| crystal | space group | system | method | result |
|---|---|---|---|---|
| Sb1 Tm3 | P42/n | (110) surface plane | r²SCAN | H adsorption energy (r2SCAN) -1.24 eV |
| B2 Fe1 V2 | P4/mbm | (001) surface plane, slab: large | r²SCAN | H adsorption energy (r2SCAN) -1.61 eV; S adsorption energy (r2SCAN) -4.51 eV; r2SCAN adsorption energy of H relative to that of S 2.90 eV |